First-principles data

Formula & Space group & Method & ω$_{upper}$/ω$_{lower}$ of the lowest phonon gap (MLIP, 1 if none) & Zero-point energy from a machine-learned potential [meV per atom] & Vibrational entropy at 298 K from a machine-learning potential [J/(mol K)] \\
\hline
Sn$_2$NaI$_5$ & Cmcm, No. 63 & a learned potential, harmonic, on a structure that the potential relaxed and DFT didn't & 1 & 13.3 & 448.8 \\
Cr$_2$InBS$_6$ & Pnma, No. 62 & PET-OMat, harmonic, on a structure that the potential relaxed and DFT didn't & 1.05 & 49.8 & 247 \\
WGa$_2$N$_4$ & I$\bar{4}$2d, No. 122 & PET-MAD, harmonic, on a structure that the potential relaxed and DFT didn't & 1.04 & 79.0 & 123.2 \\
Cs8CrO5(N3)3F & P1 & a learned potential, harmonic, on a structure that the potential relaxed and DFT didn't & 1.06 & 62.8 & 883 \\
SnAlO$_2$ & P1, No. 1 & PET-MAD, harmonic, on a structure that the potential relaxed and DFT didn't & 1 & 70.1 & 81.2 \\
Lu5SbTe5 & C2/m & a learned potential, harmonic, on a structure that the potential relaxed and DFT didn't & 1 & 19.5 & 494 \\
Mg3B2N4 & Ccce & PET-MAD, harmonic, on a structure that the potential relaxed and DFT didn't & 1.11 & 97.4 & 133.2 \\
GaSmRbH$_7$ & P$\bar{1}$, No. 2 & PET-OMat, harmonic, on a structure that the potential relaxed and DFT didn't & 1.06 & 126.4 & 200 \\
Ge$_2$MoO$_7$ & P2$_1$/c, No. 14 & PET-MAD, harmonic, on a structure that the potential relaxed and DFT didn't & 1.06 & 78.0 & 161 \\
Be$_{12}$Sb$_4$O$_{21}$ & P1, No. 1 & a learned potential, harmonic, on a structure that the potential relaxed and DFT didn't & 1.02 & 102.2 & 403 \\
ZnMgBaS$_3$ & Pmn2$_1$, No. 31 & a learned potential, harmonic, on a structure that the potential relaxed and DFT didn't & 1 & 36.2 & 192.6 \\
Mo$_4$TiN$_3$ & Cmcm, No. 63 & a learned potential, harmonic, on a structure that the potential relaxed and DFT didn't & 1.58 & 63.1 & 164.8 \\